Simulation summary

DFT (r2SCAN) run on Pb₃CdSe₂Te₂ (space group R3m) (remark: doubtful) finished: effective mass of electrons = 0.21 m0
rVV10 run on PbSbO₂F (space group P2₁/m) finished: volumetric mass density = 6.832 g/cm^3, avg. NN distance rNN = 2.181 Å, length of lattice vector a = 6.003 Å, unit cell dimension b = 4.155 Å, c = 7.464 Å, ∠(a, c) of the conventional cell = 97.26 degrees